First-principles data

formula & space group & method & result \\
\hline
lanthanum cuprate (La2CuO4) & Cmce, orthorhombic & SevenNet-0 (machine-learned potential) & unit cell volume 391.7 Å³; number of atoms in the cell 28; volume per atom 13.99 Å³ \\
CsPbZrF7 & Cmcm, orthorhombic & r2SCAN & unit cell volume 762.4 Å³; number of atoms in the cell 40 \\
SrRu2SiP & I4mm, tetragonal & HSE06 & unit cell volume (10 atoms) 177.7 Å³ \\
B2 RuAl & Pm-3m & WC & unit cell volume (2 atoms) 26.57 Å³ \\
TaZr3CN3 & Pmm2, orthorhombic & vdW-DF & unit cell volume 98.57 Å³; number of formula units Z 1 \\
Ba2SrSeO6 & Fm-3m & PBEsol & unit cell volume (40 atoms) 581.1 Å³; volume per atom 14.53 Å³ \\
In2AsSb & Pmn2_1, orthorhombic & PET-MAD-S 1.6 (machine-learned potential) & unit cell volume (8 atoms) 252.1 Å³; volume per atom 31.51 Å³ \\
Sn4SSe2Te & C2/m, monoclinic & PBEsol & unit cell volume (16 atoms) 427.6 Å³; volume per atom 26.72 Å³ \\
Zn4SiGe3N8 & P1 & LDA & unit cell volume (16 atoms) 172.6 Å³ \\
indium oxide (In2O3) & Pnma, orthorhombic & r2SCAN+rVV10 & unit cell volume (Z = 4) 232.6 Å³ \\
ScPtAu2 & P4/mmm, tetragonal & PBEsol & unit cell volume 67.28 Å³; number of formula units Z 1 \\
UMn2 & Fd-3m & r2SCAN & unit cell volume 391.2 Å³; number of atoms in the cell 24; volume per atom 16.30 Å³ \\
La2MnAlO6 & P4/mmm, tetragonal & PET-OMat-S (machine-learned potential) & unit cell volume 116.4 Å³; number of formula units Z 1 \\
Co2PdNi5 & R3m, rhombohedral & EAM (force field) & unit cell volume (hexagonal axes) 278.0 Å³; number of formula units Z 3 \\
Mg2Zn3Se4Te & Imm2, orthorhombic & PBEsol & unit cell volume 500.3 Å³; number of formula units Z 2 \\
CdZn2S3 & Cc, monoclinic & BEEF-vdW & unit cell volume (Z = 4) 536.2 Å³ \\